Q: What does r2SCAN+rVV10 give for ZrSiC₂ [#186]?
A: The unit-cell volume (Z = 2) is 106.1 Å³.